Q: What does r2SCAN, with HSE06's ε∞ give for Na6Cu3ZrTi2O12 (space group C2/m)?
A: The maximum phonon frequency ω_max at Γ (with NAC) is 687 cm-1 and the static birefringence Δn(0) is 6.03.